With DFT (r2SCAN), we obtain for Ba1 Hg2 O2 [C2/m] a conventional cell volume of 241.1 Å³ and a number of formula units Z of 2.